DFT results

We ran DFT (r2SCAN) on S on O's site next to W on Hf's site in monoclinic HfO2 (space group P21/c) (remark: some electrons of S_O–W_Hf(-3) may be the host's own; a level of S_O–W_Hf may be missing) and found that its metastable (2−/3−) thermodynamic transition level above the valence band edge is 4.45 eV.